delafossite SmCuO2(01-12) slab, O termination above SmCu, from the bulk band edges
functional: HSE06
remark: 4f levels left out
surface electron affinity (EA): 1.64 eV

trigonal Pb2SnSTe2(11-20) slab (P3m1, no. 156), 8.8 Å thick
functional: MS1
surface electron affinity (EA): 3.54 eV

monoclinic Ca2O(SO4) (C2/m, no. 12), (20-1) facet, 2 O termination above S, from the bulk band edges
functional: HSE06
surface electron affinity (EA): 0.54 eV

triclinic Y4Zr3O12(21-3) slab (P-1, no. 2), Y2ZrO6 termination above Zr, from the bulk band edges
functional: HSE06
surface electron affinity (EA): 0.70 eV

C11H10Cl2CuIN2S2 (P-1), (100) surface, ending in H (out of CH) over S (out of CS), C (out of CH), H (out of CH), H, C, S, C (out of CS), C, C (out of CH) and H, from the bulk band edges
functional: r²SCAN+rVV10
surface electron affinity (EA): 2.24 eV

monoclinic SrSiAs2O8(100) slab (C2/m, no. 12), 3.9 Å thick
functional: r2SCAN
surface electron affinity (EA): 5.62 eV

monoclinic KVP2S7(001) slab (C2, no. 5), a half-occupied layer of K termination above S, from the bulk band edges
functional: HSE06
surface electron affinity (EA): 3.20 eV

rhombohedral VMoF6(10-10) slab (R-3, no. 148), 4.5 Å thick
functional: LDA+U
surface electron affinity (EA): 5.52 eV

orthorhombic Ca2PdO4(120) slab (Pbam, no. 55), a half-occupied layer of Pd termination above O, from the bulk band edges
functional: HSE06
surface electron affinity (EA): 3.81 eV

Bi2AsS2 (C2/m), (100) surface, ending in S over Bi and As, from the bulk band edges
functional: r²SCAN+rVV10
surface electron affinity (EA): 4.73 eV

tetragonal AgCuCdSiS4(103) slab (I-4, no. 82), S termination above Si, from the bulk band edges
functional: HSE06
surface electron affinity (EA): 4.11 eV

germanium monophosphide (GeP), sheet, parallel-stacked bilayer, P on top of P
functional: HLE17
electron affinity (EA): 5.47 eV

orthorhombic CdHg2Se2Te(110) slab (Cmc21, no. 36), 6.6 Å thick
functional: sX-LDA
surface electron affinity (EA): 4.30 eV

zircon-type scandium orthovanadate(100) slab (I41/amd, no. 141), O termination above ScVO2, from the bulk band edges
functional: r2SCAN
surface electron affinity (EA): 5.20 eV

tetragonal Ag2InAlTe4(101) slab (I-4, no. 82), Te termination above Al, Te and In, from the bulk band edges
functional: r²SCAN+rVV10
surface electron affinity (EA): 4.30 eV

10H-zinc monosulfide(11-20) slab, ZnS termination above ZnS, from the bulk band edges
functional: HSE06
surface electron affinity (EA): 3.39 eV
lab value: ZnS (phase not stated): surface electron affinity 3.9 eV (300 K)